Ba₇Sn₃N₂ in #65 by r²SCAN → reflection dip wavelength λ_dip 610 nm, reflectance at the dip 39 %
YRuSi₂ in #11 by r²SCAN → reflection dip wavelength λ_dip 440 nm, reflectance at the dip 39 %
DyCd in Pm-3m by r²SCAN → reflection dip wavelength λ_dip 390 nm, reflectance at the dip 43 %
Li₅ScPd₆ in #65 by r²SCAN → reflection dip wavelength λ_dip 650 nm, reflectance at the dip 59 %
Gd₂Ir₂Cu in #71 by r²SCAN → reflection dip wavelength λ_dip 460 nm, reflectance at the dip 47 %
IrZn₁₅ in #187 by r²SCAN → reflection dip wavelength λ_dip 550 nm, reflectance at the dip 63 %
SrScHfPt₂ in #119 by r²SCAN → reflection dip wavelength λ_dip 630 nm, reflectance at the dip 42 %
Y₂ScMgC in #123 by r²SCAN → reflection dip wavelength λ_dip 720 nm, reflectance at the dip 40 %
Fe₄Rh in #139 by r²SCAN → reflection dip wavelength λ_dip 620 nm, reflectance at the dip 53 %
LaZnAsN in #160 by r²SCAN → reflection dip wavelength λ_dip 490 nm, reflectance at the dip 9 %
WRu₃ in #139 by r²SCAN → reflection dip wavelength λ_dip 420 nm, reflectance at the dip 60 %
Sr₄Cu in #221 by r²SCAN → reflection dip wavelength λ_dip 440 nm, reflectance at the dip 43 %
LaYSb in #129 by r²SCAN+rVV10 → reflection dip wavelength λ_dip 450 nm, reflectance at the dip 35 %
LaYPSe in R3m by r²SCAN+rVV10 → reflection dip wavelength λ_dip 710 nm, reflectance at the dip 5 %
Zr₅Ir₆Zn in #71 by r²SCAN → reflection dip wavelength λ_dip 460 nm, reflectance at the dip 47 %
Ni₃Ga₂Al in #164 by r²SCAN → reflection dip wavelength λ_dip 610 nm, reflectance at the dip 32 %
Ca₂Rh₅ZnSi₂ in #127 by r²SCAN → reflection dip wavelength λ_dip 730 nm, reflectance at the dip 50 %
Ta2RhPt6 in C2/m by r²SCAN → reflection dip wavelength λ_dip 480 nm, reflectance at the dip 54 %
Ga₈Al in #2 by r²SCAN → reflection dip wavelength λ_dip 630 nm, reflectance at the dip 84 %
Ba₂MgPd₃As₄ in #115 by r²SCAN → reflection dip wavelength λ_dip 530 nm, reflectance at the dip 23 %
LaRhBi in #189 by r²SCAN → reflection dip wavelength λ_dip 720 nm, reflectance at the dip 46 %
Sr₂InSn in #123 by r²SCAN → reflection dip wavelength λ_dip 490 nm, reflectance at the dip 44 %
Sr₂AgZn in #38 by r²SCAN → reflection dip wavelength λ_dip 470 nm, reflectance at the dip 53 %
LaNiSb2 in P4/nmm by r²SCAN → reflection dip wavelength λ_dip 430 nm, reflectance at the dip 38 %
α-Rh₂As by r²SCAN → reflection dip wavelength λ_dip 440 nm, reflectance at the dip 38 %
SrYRu₂Si₂ in #99 by r²SCAN → reflection dip wavelength λ_dip 660 nm, reflectance at the dip 38 %
CaIn₂Bi₂ in #139 by r²SCAN+rVV10 → reflection dip wavelength λ_dip 570 nm, reflectance at the dip 50 %
Hf₄Al₃C₆ in #194 by r²SCAN → reflection dip wavelength λ_dip 660 nm, reflectance at the dip 24 %
PdInTe₄ in #12 by r²SCAN+rVV10 → reflection dip wavelength λ_dip 480 nm, reflectance at the dip 57 %
Sc2Ru3Al in Cmmm by r²SCAN → reflection dip wavelength λ_dip 560 nm, reflectance at the dip 33 %
HfPtZn2 in F-43m by r²SCAN → reflection dip wavelength λ_dip 400 nm, reflectance at the dip 39 %
BaInGe2 in Pnma by r²SCAN → reflection dip wavelength λ_dip 410 nm, reflectance at the dip 51 %